DFT results

- BaCd2 (Imma): HISS unit-cell volume (12 atoms) 391.1 Å³
- Bi$_{3}$AuCu$_{2}$Sr$_{6}$ (Immm): hybrid DFT (HSE06) unit-cell volume (24 atoms) 762.6 Å³, volume per atom 31.78 Å³
- LuAl5 (P6/mmm): DFT (PBE) unit-cell volume (Z = 1) 113.0 Å³, volume per atom 18.84 Å³
- Au$_{2}$Ag$_{6}$Se$_{3}$S (C2): DFT (r2SCAN) unit-cell volume 991.2 Å³, number of formula units Z 4, volume per atom 20.65 Å³
- BeCu2PbTe4 (I-4): DFT (r2SCAN) unit-cell volume 445.9 Å³, number of formula units Z 2, volume per atom 27.87 Å³
- Al$_{2}$NiLi (Fm$\bar{3}$m): SCAN unit-cell volume 197.4 Å³, number of atoms in the cell 16
- Re$_{2}$Y$_{5}$O$_{12}$ (C2/m): DFT (r2SCAN) unit-cell volume (38 atoms) 497.4 Å³
- Al$_{2}$Mg$_{2}$Te$_{2}$S$_{3}$ (P$\bar{3}$m1): r2SCAN+rVV10 unit-cell volume (9 atoms) 215.9 Å³
- GaCuRhTi (F$\bar{4}$3m): r2SCAN+rVV10 unit-cell volume (16 atoms) 218.6 Å³
- HfGa3 (Fmmm): hybrid DFT (HSE06) unit-cell volume 272.1 Å³, number of formula units Z 4
- AlRh$_{2}$Mo (P4/mmm): PET-OMAD-S (machine-learned potential) unit-cell volume (Z = 1) 54.76 Å³
- 1T-titanium disulphide: DFT (PBEsol) unit-cell volume (3 atoms) 55.02 Å³
- Ga$_{2}$B$_{2}$N$_{3}$As (Pmm2): PET-OMat-S (machine-learned potential) unit-cell volume (8 atoms) 99.95 Å³
- Na2AuAs (Cmcm): DFT (r2SCAN) unit-cell volume 358.9 Å³, number of atoms in the cell 16
- Ag$_{3}$AuY$_{2}$ (P4mm): DFT (PBEsol) unit-cell volume (Z = 1) 122.6 Å³, volume per atom 20.43 Å³
- In$_{3}$Sc$_{2}$Ce (P4/mmm): PBEsol+U unit-cell volume (6 atoms) 136.5 Å³, volume per atom 22.75 Å³
- Al$_{2}$Co$_{8}$TaW (P3m1): DFT (r2SCAN) (remark: doubtful) unit-cell volume (Z = 1) 146.4 Å³, volume per atom 12.20 Å³
- KLaF$_{4}$ (P4/mmm): SevenNet-l3i5 (machine-learned potential) unit-cell volume 105.9 Å³, number of formula units Z 1
- ZrC2N4 (C2/c): r2SCAN+rVV10 unit-cell volume (Z = 4) 263.5 Å³, volume per atom 9.410 Å³
- BiAuSrBa (F$\bar{4}$3m): DFT (PBEsol) unit-cell volume 518.1 Å³, number of atoms in the cell 16, volume per atom 32.38 Å³
- TiLuO$_{3}$ perovskite: r2SCAN+U unit-cell volume 225.6 Å³, number of atoms in the cell 20, volume per atom 11.28 Å³
- TiNbNi2Zn2 (P-3m1): r2SCAN+rVV10 unit-cell volume (Z = 1) 79.35 Å³, volume per atom 13.23 Å³
- Al$_{4}$Si$_{3}$GeP$_{4}$ (Cm): DFT (PBEsol) unit-cell volume 495.6 Å³, number of formula units Z 2
- SnPdAg$_{2}$ (Pmmn): PET-OMAD-S (machine-learned potential) unit-cell volume 137.0 Å³, number of atoms in the cell 8, volume per atom 17.13 Å³